Computed values

Calculations on interstitial Mg in MgTeO4 (P2/c) with r²SCAN with HSE06 band edges (remark: further charges may be stable) yield an ε(+2/0) − E<sub>v</sub> of 2.81 eV and an E<sub>c</sub> − ε(+2/0) of 0.81 eV.
Calculations on interstitial O in Mg2Ge3O8 (C2/m) with HSE06 yield an ε(+2/0) − E<sub>v</sub> of 1.15 eV, an E<sub>c</sub> − ε(+2/0) of 4.16 eV, an ε(0/-1) − E<sub>v</sub> of 4.20 eV, an E<sub>c</sub> − ε(0/-1) of 1.11 eV, an ε(-1/-2) − E<sub>v</sub> of 4.63 eV and an E<sub>c</sub> − ε(-1/-2) of 0.69 eV.
Calculations on a Ta<sub>Hf</sub>-Y<sub>Hf</sub> pair in ferroelectric orthorhombic HfO<sub>2</sub> with r²SCAN (remark: some electrons of Ta_Hf–Y_Hf(-5) may be the host's own; Ta_Hf–Y_Hf(-5) may not be converged; some electrons of Ta_Hf–Y_Hf(-6) may be the host's own; Ta_Hf–Y_Hf(-6) may not be converged) yield an ε(-5/-6) − E<sub>v</sub> of 4.84 eV.
Calculations on Va<sub>Zr</sub> in ordered Hf<sub>0.5</sub>Zr<sub>0.5</sub>O<sub>2</sub> (#7) (ordered mixed crystal) with PBE0 (remark: the host may rearrange around v_Zr(-1); v_Zr can rearrange into a lower defect) yield an ε(-1/-2) − E<sub>v</sub> of 2.23 eV.
With HSE06, we obtain for Ca<sub>Hf</sub> in HfCa<sub>6</sub>O<sub>8</sub> (#225) (remark: further charges may be stable) an ε(-1/-2) − E<sub>v</sub> of 1.46 eV and an E<sub>c</sub> − ε(-1/-2) of 4.39 eV.
With HSE06, we obtain for C<sub>P</sub> in CaSr<sub>2</sub>P<sub>2</sub> (#72) an ε(+3/+2) − E<sub>v</sub> of 0.08 eV, an E<sub>c</sub> − ε(+3/+2) of 1.89 eV, an ε(+2/0) − E<sub>v</sub> of 0.43 eV, an E<sub>c</sub> − ε(+2/0) of 1.54 eV, an ε(0/-1) − E<sub>v</sub> of 1.04 eV and an E<sub>c</sub> − ε(0/-1) of 0.92 eV.
With HSE06, we obtain for Ge<sub>Y</sub> in glassy Y<sub>2</sub>O<sub>3</sub> (site-to-site average) (remark: this method failed its lab check; a learned potential made the glass) an ε(+1/0) − E<sub>v</sub> of 3.90 eV, an E<sub>c</sub> − ε(+1/0) of 1.26 eV, an ε(0/-1) − E<sub>v</sub> of 2.26 eV, an E<sub>c</sub> − ε(0/-1) of 2.90 eV, an ε(+1/-1) − E<sub>v</sub> of 3.08 eV and an E<sub>c</sub> − ε(+1/-1) of 2.08 eV.
With r²SCAN with HSE06 band edges, we obtain for Va<sub>Ti</sub> in Ti<sub>4</sub>Ag<sub>2</sub>O<sub>9</sub> (#12) (atomic position 4i: 0.3, 0, 0.61) an ε(-3/-4) − E<sub>v</sub> of 1.42 eV and an E<sub>c</sub> − ε(-3/-4) of 1.75 eV.
Calculations on Mo<sub>V</sub> in VSr<sub>2</sub>N<sub>3</sub> (#15) with r²SCAN with HSE06 band edges (remark: further charges may be stable) yield an ε(+1/0) − E<sub>v</sub> of 2.36 eV.
Calculations on Ga on As's site next to interstitial H in zinc-blende GaAs (F-43m) with r²SCAN yield an ε(+1/0) − E<sub>v</sub> of -0.04 eV and an ε(0/-1) − E<sub>v</sub> of 0.26 eV.
With r²SCAN with HSE06 band edges, we obtain for Al<sub>Ge</sub> in TiGeO<sub>4</sub> (#14) an ε(0/-1) − E<sub>v</sub> of 0.29 eV and an E<sub>c</sub> − ε(0/-1) of 2.93 eV.
Calculations on Ir on Ga's site in beta-Ga2O3 (C2/m) (site 4i at 0.34 0 0.19) with r²SCAN with HSE06 band edges (remark: further charges may be stable) yield an ε(+2/+1) − E<sub>v</sub> of 1.25 eV, an E<sub>c</sub> − ε(+2/+1) of 2.93 eV, an ε(+1/0) − E<sub>v</sub> of 2.43 eV and an E<sub>c</sub> − ε(+1/0) of 1.75 eV. When Ga2O3 (C2/m) is measured, the defect level below the conduction band is 2.25 eV (single crystal, for Ir, deep donor, Ir3+/Ir4+, Ga(II) site, optical threshold, photoinduced IR absorption).
Calculations on H<sub>i</sub> in ordered Mg<sub>0.4</sub>Cd<sub>0.6</sub>Se (#119) with DD-RSH-CAM yield an ε(+1/-1) − E<sub>v</sub> of 2.26 eV and an E<sub>c</sub> − ε(+1/-1) of 0.66 eV.
With HSE06, we obtain for F<sub>O</sub> in scheelite-type MoBaO<sub>4</sub> (#88) an ε(+1/0) − E<sub>v</sub> of 3.90 eV, an E<sub>c</sub> − ε(+1/0) of 1.68 eV and an ε(0/-1) − E<sub>v</sub> of 5.26 eV.
With r²SCAN with HSE06 band edges, we obtain for Cu<sub>Sc</sub> in HfScCuSe<sub>4</sub> (#74) (remark: further charges may be stable) an ε(-1/-2) − E<sub>v</sub> of 0.54 eV and an E<sub>c</sub> − ε(-1/-2) of 0.04 eV.
Calculations on Cu on Be's site in LiBeN (P21/c) with HSE06 yield an ε(+1/0) − E<sub>v</sub> of 0.34 eV, an E<sub>c</sub> − ε(+1/0) of 3.55 eV, an ε(0/-1) − E<sub>v</sub> of 1.98 eV and an E<sub>c</sub> − ε(0/-1) of 1.92 eV.
Calculations on Va<sub>O</sub> in TaMgLaSrO<sub>6</sub> (#7) (crystallographic site 2a located at 0.0, 0.48, 0.79) with HSE06 yield an ε(+2/+1) − E<sub>v</sub> of 3.56 eV, an E<sub>c</sub> − ε(+2/+1) of 2.24 eV, an ε(+1/0) − E<sub>v</sub> of 4.30 eV, an E<sub>c</sub> − ε(+1/0) of 1.50 eV, an ε(0/-1) − E<sub>v</sub> of 5.13 eV and an E<sub>c</sub> − ε(0/-1) of 0.67 eV.
Calculations on a Va<sub>O</sub>-H<sub>i</sub> pair in zircon (ZrSiO<sub>4</sub>) with r²SCAN (remark: the atom fills the vacancy) yield an ε(+3/+1) − E<sub>v</sub> of 1.35 eV and an ε(+1/-1) − E<sub>v</sub> of 4.56 eV.
Calculations on P on S's site in rock-salt SrS (Fm-3m) with HSE06 (remark: further charges may be stable) yield an ε(+3/0) − E<sub>v</sub> of 0.60 eV, an E<sub>c</sub> − ε(+3/0) of 2.85 eV, an ε(0/-1) − E<sub>v</sub> of 1.60 eV and an E<sub>c</sub> − ε(0/-1) of 1.85 eV.
Calculations on F<sub>Se</sub> in InBa<sub>3</sub>Se<sub>4</sub>Br (#140) with HSE06 yield an ε(+1/-1) − E<sub>v</sub> of 1.97 eV and an E<sub>c</sub> − ε(+1/-1) of 1.17 eV.
With r²SCAN with HSE06 band edges, we obtain for Va<sub>Sb</sub> in Pt<sub>4</sub>ZrHf<sub>2</sub>Sb<sub>4</sub> (#121) (4e Wyckoff site, (x, y, z) = (0, 0, 0.27)) an ε(0/-1) − E<sub>v</sub> of 0.59 eV, an E<sub>c</sub> − ε(0/-1) of 0.87 eV, an ε(-1/-2) − E<sub>v</sub> of 1.17 eV, an E<sub>c</sub> − ε(-1/-2) of 0.30 eV, an ε(-2/-3) − E<sub>v</sub> of 1.33 eV and an E<sub>c</sub> − ε(-2/-3) of 0.14 eV.
Calculations on S<sub>i</sub> in Pt<sub>2</sub>BaS<sub>3</sub> (#92) with DD-RSH-CAM yield an ε(+1/0) − E<sub>v</sub> of 0.23 eV and an E<sub>c</sub> − ε(+1/0) of 2.26 eV.
With r²SCAN with HSE06 band edges, we obtain for Al<sub>Zn</sub> in ZnCd<sub>2</sub>O<sub>3</sub> (#44) (remark: further charges may be stable; Its formation energy is below zero at every Fermi level, so either the crystal takes up this defect in bulk, or a competing phase that would limit it isn't listed) an ε(+1/0) − E<sub>v</sub> of 1.25 eV and an E<sub>c</sub> − ε(+1/0) of 0.01 eV.
With DD-RSH-CAM, we obtain for H<sub>i</sub> in TiSrO<sub>3</sub> (#99) (remark: By its imaginary polar vibration the perfect crystal would distort at 0 K, and these numbers are for the undistorted form) an ε(+1/0) − E<sub>v</sub> of 4.32 eV and an E<sub>c</sub> − ε(+1/0) of 0.00 eV.